DFT (PBE) gives NdInF6 in Imma a ΔH_f of -3.22 eV/atom.
r2SCAN meta-GGA predicts that URhPtGaGe in P4/nmm has a ΔH_f of -0.81 eV/atom.